Task: estimate the r2SCAN with HSE06's shift result for a-Ge42As17Sb10Te31 (remark: a learned potential made the glass; this method failed a lab check: Tauc gap, between like materials).
Answer: calculated Tauc gap 0.322 eV

Q: What does r2SCAN with HSE06's shift give for amorphous 84.7HfO2·5.8Y2O3·9.5MgO (remark: a learned potential made the glass)?
A: The calculated Tauc gap is 5.555 eV and the refractive index at 633 nm is 2.033.

Task: estimate the r2SCAN with HSE06's shift result for amorphous 71HfO2·25.2Y2O3·3.9Al2O3 (remark: a learned potential made the glass).
Answer: calculated Tauc gap 5.441 eV and refractive index at 633 nm 2.026

Q: What does r2SCAN with HSE06's shift give for a-As42S58 (remark: a learned potential made the glass; this method failed a lab check: Tauc gap, between like materials)?
A: The calculated Tauc gap is 2.102 eV.